Calculated properties

niobium pentabromide (P-1); r2SCAN; bandgap (r2SCAN, SOC not included): 1.76 eV [experiment: NbBr5 (phase not stated): band gap = 2.0 eV]
TlGeF5 (C2/c); r2SCAN; bandgap (r2SCAN, SOC not included): 4.91 eV
C3H9ClN2O2 (P21); r2SCAN; bandgap (r2SCAN, SOC not included): 5.51 eV
LuGeTe3 (P-31m); r2SCAN; bandgap (r2SCAN, SOC not included): 0.85 eV
LiSr2GeH (P21/m); r2SCAN; bandgap (r2SCAN, SOC not included): 0.86 eV
Si2PoSe3 (Cm); r2SCAN; bandgap (r2SCAN, SOC not included): 1.26 eV
La2CF2 (P-3m1); r2SCAN; bandgap (r2SCAN, SOC not included): 1.04 eV
Mg5Se4S (Immm); r2SCAN; bandgap (r2SCAN, SOC not included): 2.50 eV